* Lu2WRu6Sn3 in Immm, (010) surface: r2SCAN surface formation energy 1.6 J/m²